Computed values

compound	symmetry	method	remark	total spin moment [μB per formula unit]
monoclinic Rb$_{2}$Ge$_{2}$Se$_{5}$	C2/c, #15	r²SCAN+rVV10	-	0.00
orthorhombic YMnC$_{2}$ (yttrium manganese carbide)	Amm2, #38	DFT-PBEsol	-	0.00
rhombohedral Gd-Ni-Ru compound Gd$_{2}$NiRu$_{3}$	R$\bar{3}$m, #166	DFT (r2SCAN)	-	13.56
tetragonal Cu$_{2}$FeHfS$_{4}$ (copper iron hafnium sulfide)	P$\bar{4}$m2, #115	DFT (r2SCAN)	the magnetic order is undecided	0.31
rhombohedral Ba$_{3}$LaSb$_{3}$ (barium lanthanum antimonide)	R3c, #161	r²SCAN+rVV10	-	0.00
hexagonal ScRu$_{6}$P$_{4}$ (scandium ruthenium phosphide)	P$\bar{6}$m2, #187	DFT (r2SCAN)	-	0.00
trigonal CsFe(SeO$_{4}$)$_{2}$	P$\bar{3}$m1, #164	r²SCAN+U	-	0.00
monoclinic BaGa$_{4}$Se$_{7}$ (BGSe)	Pc, #7	hybrid DFT (HSE06)	-	0.00